Calculated properties

Formula  Space group  Method  Result
ordered CdS0.8Se0.2  R3m, #160  PBEsol  cell volume V (hexagonal axes, 30 atoms) 765.8 Å³
ordered Pb2Zn0.5Cd0.5SnTe4  I4/mmm, #139  PBEsol  conventional cell volume 988.8 Å³; number of atoms in the cell 32